DFT results

La5Fe3Ga2 (space group I213) by DFT (r2SCAN) → largest sphere-integrated spin magnetisation 2.37 μ_B
SrGe4O9 (10-10) (space group P321) by DFT (r2SCAN) → surface energy 1.15 J m-2
Sr3SiO (space group Pnma), at 600 K by r²SCAN+rVV10 → κph 1.4 W/m-K, lattice thermal conductivity κ_pure of isotopically pure material 1.4 W/m-K, phonon thermal conductivity κph in grains of size 100 nm 1.3 W/m-K, lattice thermal diffusivity 0.89 mm²/s, isochoric heat capacity per unit volume 1.61 MJ/(m³ K), heat-capacity-weighted anharmonic linewidth-to-frequency ratio in percent 6.3
TiMnCoPt (space group F-43m) by DFT (r2SCAN) → total magnetic moment per atom 1.49 μB/atom
HgB4O7 (space group Pmn21) by DFT (r2SCAN) → highest longitudinal piezoelectric constant e 1.34 C/m², maximum longitudinal piezoelectric strain coefficient 6.0 pC/N, maximum shear piezoelectric response d_shear 11.2 pC/N, hydrostatic charge coefficient dh (absolute value) 8.1 pC/N, maximum g33 over all directions 50.3 mV m/N, square of the maximum thickness-mode electromechanical coupling factor 5.4 %
Sr3YCo2O8 (space group Pm) by r²SCAN+U → computed width of the forbidden gap in the insulating spin sub-band 2.23 eV
1T-PdS2 by r²SCAN+rVV10 → wavelength of the dip in R(λ) 700 nm, reflectance at the local minimum of the reflection spectrum 54 %
LaMgPd4Sn2 (space group R-3m) by DFT (r2SCAN) → wavelength of the dip in R(λ) 420 nm, reflectance at the local minimum of the reflection spectrum 34 %